Simulation summary

r2SCAN+rVV10 predicts that Fr2LiInAs2 (Ibam, no. 72) has a unit-cell volume (Z = 4) of 765.4 Å³ and a volume per atom of 31.89 Å³.
r2SCAN+rVV10 predicts that MgY2HfO6 (R3) has a volume of the conventional unit cell (hexagonal axes) of 376.7 Å³ and a number of atoms in the cell of 30.
DFT-LDA predicts that CaMnRhP2 (I-4m2, no. 119) has a cell volume V (Z = 2) of 146.2 Å³ and a volume per atom of 14.62 Å³.
r2SCAN meta-GGA gives LaYTe2F2 (P2/m, no. 10) a volume of the conventional unit cell of 319.3 Å³, a number of formula units Z of 2 and a volume per atom of 26.61 Å³.
DFT (PBEsol) predicts that HfZrCN (R3m, no. 160) has a conventional cell volume (hexagonal axes, Z = 3) of 144.7 Å³.
rev-vdW-DF2 predicts that InPbS3 (C2/m) has a unit cell volume of 507.4 Å³, a number of atoms in the cell of 20 and a volume per atom of 25.37 Å³.
r2SCAN+rVV10 gives CuCd2InS4 (I-4) a unit cell volume of 366.4 Å³, a number of formula units Z of 2 and a volume per atom of 22.90 Å³.
DFT (PBEsol) gives PbSiO3 (Pm-3m) a cell volume of 50.85 Å³, a number of formula units Z of 1 and a volume per atom of 10.17 Å³.